First-principles data

With DFT (r2SCAN), we obtain for Cu5PdY6 [Cmmm] a unit cell volume (Z = 2) of 501.6 Å³ and a volume per atom of 20.90 Å³.

Calculations on Pt6Sc2B [Fm-3m] with hybrid DFT (HSE06) yield a unit cell volume (36 atoms) of 545.0 Å³.

With DFT (PBEsol), we obtain for CuAuAg2 [P4/mmm] a unit cell volume (4 atoms) of 61.68 Å³.

With DFT (PBEsol), we obtain for La2BC3 [Amm2] a unit cell volume of 206.6 Å³ and a number of atoms in the cell of 12.

Calculations on Ba8Ag7CuTe8F8 [I-4m2] with r2SCAN+rVV10 yield a unit cell volume (64 atoms) of 1556 Å³ and a volume per atom of 24.31 Å³.

Calculations on In3SbS3 [Cm] with PET-OMAD-S (machine-learned potential) yield a unit cell volume of 429.9 Å³ and a number of formula units Z of 2.

Calculations on WTa2B6 [R-3m] with r2SCAN+rVV10 yield a unit cell volume (hexagonal axes) of 242.4 Å³ and a number of atoms in the cell of 27.

Calculations on SnCdGd [P-62m] with DFT (r2SCAN) yield a unit cell volume of 232.6 Å³ and a number of formula units Z of 3.

With rev-vdW-DF2, we obtain for SnSiBi2Te6 [P31m] a unit cell volume of 346.2 Å³ and a number of formula units Z of 1.

With MACE-MPA-0 (machine-learned potential), we obtain for Ni2CoPtSi4 [Pm] a unit cell volume (Z = 1) of 102.4 Å³.

With DFT (PBEsol), we obtain for SnSrP [P4/nmm] a unit cell volume of 166.0 Å³, a number of formula units Z of 2 and a volume per atom of 27.66 Å³.

With DFT (r2SCAN), we obtain for NbTi3C2As2 [P3m1] a unit cell volume of 108.2 Å³, a number of formula units Z of 1 and a volume per atom of 13.53 Å³.